r²SCAN run on tetragonal Sr₂PdPt₃Sb₄ in P4̄m2 finished: hyperbolic bandwidth = 0.00 eV, mean imaginary part of the interband dielectric function from 800 to 2500 nm = 30
r²SCAN run on monoclinic Ca₃Ni₄Ga₇ in C2/m finished: hyperbolic bandwidth = 0.00 eV, mean imaginary part of the interband dielectric function from 800 to 2500 nm = 48
r²SCAN run on trigonal Ba₂In₆Sn in P3̄m1 finished: hyperbolic bandwidth = 0.00 eV, mean imaginary part of the interband dielectric function from 800 to 2500 nm = 52
r²SCAN run on tetragonal U₂Co₂Al in P4/mbm finished: hyperbolic bandwidth = 0.00 eV, mean imaginary part of the interband dielectric function from 800 to 2500 nm = 57
r²SCAN run on rhombohedral BaMg₂Pd₂Ga₂ in R3̄m finished: hyperbolic bandwidth = 0.00 eV, mean imaginary part of the interband dielectric function from 800 to 2500 nm = 31
r²SCAN run on Rh8Pt in I4/mmm finished: hyperbolic bandwidth = 0.00 eV, mean imaginary part of the interband dielectric function from 800 to 2500 nm = 62
r²SCAN run on tetragonal Sc₂RuAg₃ in P4/mmm finished: hyperbolic bandwidth = 0.00 eV, mean imaginary part of the interband dielectric function from 800 to 2500 nm = 38
r²SCAN+rVV10 run on AuSb3S in P21/m finished: hyperbolic bandwidth = 0.00 eV, mean imaginary part of the interband dielectric function from 800 to 2500 nm = 58
r²SCAN run on rhombohedral CrMnFe₆ in R3̄m finished: hyperbolic bandwidth = 0.00 eV, mean imaginary part of the interband dielectric function from 800 to 2500 nm = 50
r²SCAN run on tetragonal RuAgZn in P4/nmm finished: hyperbolic bandwidth = 0.39 eV, mean imaginary part of the interband dielectric function from 800 to 2500 nm = 39
r²SCAN run on tetragonal Au₇GaSn₂Sb₂ in I4/mmm finished: hyperbolic bandwidth = 0.00 eV, mean imaginary part of the interband dielectric function from 800 to 2500 nm = 42
r²SCAN run on tetragonal La₅MgAl₄ in P4/mmm finished: hyperbolic bandwidth = 0.00 eV, mean imaginary part of the interband dielectric function from 800 to 2500 nm = 40